We ran r2SCAN on InB4O7 [Pmn2_1] (300 K) and found that its ω at 50% κ_ph accumulation is 226 1/cm and its ω at 90% κ_ph accumulation is 540 1/cm. When Mg2SeS [R-3m] (at 600 K) is calculated with r2SCAN, the ω at 50% κ_ph accumulation is 85 1/cm and the ω at 90% κ_ph accumulation is 222 1/cm. When half-Heusler HfPdSn (600 K) is calculated with r2SCAN, the ω at 50% κ_ph accumulation is 63 1/cm and the ω at 90% κ_ph accumulation is 135 1/cm. We ran r2SCAN+rVV10 on CsEuSiS4 [P2_12_12_1] (300 K) and found that its ω at 50% κ_ph accumulation is 30 1/cm and its ω at 90% κ_ph accumulation is 57 1/cm. We ran r2SCAN+rVV10 on In2SnTe [I-42d] (300 K) and found that its ω at 50% κ_ph accumulation is 23 1/cm and its ω at 90% κ_ph accumulation is 65 1/cm. When Ta3W(PO4)6 [R3] (300 K) is calculated with r2SCAN+U, the ω at 50% κ_ph accumulation is 37 1/cm. When CaSe2 [I4/mcm] (at 300 K) is calculated with r2SCAN, the ω at 50% κ_ph accumulation is 62 1/cm and the ω at 90% κ_ph accumulation is 127 1/cm. We ran r2SCAN+rVV10 on YAsS3 [Ama2] (600 K) and found that its ω at 50% κ_ph accumulation is 35 1/cm and its ω at 90% κ_ph accumulation is 147 1/cm. We ran r2SCAN+U on Ba3NiSn2O9 [P-3m1] (at 300 K) and found that its ω at 50% κ_ph accumulation is 61 1/cm and its ω at 90% κ_ph accumulation is 218 1/cm. We ran r2SCAN+rVV10 on Ba2ZnS3 [Pnma] (600 K) and found that its ω at 50% κ_ph accumulation is 37 1/cm and its ω at 90% κ_ph accumulation is 88 1/cm. We ran r2SCAN on paracelsian (BaAl2Si2O8) (300 K) and found that its ω at 50% κ_ph accumulation is 48 1/cm and its ω at 90% κ_ph accumulation is 271 1/cm. When forsterite (Mg2SiO4) [Pnma] (300 K) is calculated with r2SCAN, the ω at 50% κ_ph accumulation is 115 1/cm and the ω at 90% κ_ph accumulation is 226 1/cm. We ran r2SCAN on Sr2Ga2S5 [Pbca] (600 K) and found that its ω at 50% κ_ph accumulation is 34 1/cm and its ω at 90% κ_ph accumulation is 71 1/cm. We ran r2SCAN on melilite-type Ba2ZnGe2O7 (600 K) and found that its ω at 50% κ_ph accumulation is 39 1/cm and its ω at 90% κ_ph accumulation is 316 1/cm. When RbY3F10 [Fm-3m] (300 K) is calculated with r2SCAN, the ω at 50% κ_ph accumulation is 55 1/cm and the ω at 90% κ_ph accumulation is 175 1/cm. We ran r2SCAN+U on FeGe(BO3)2 [P-1] (at 300 K) and found that its ω at 50% κ_ph accumulation is 107 1/cm and its ω at 90% κ_ph accumulation is 251 1/cm.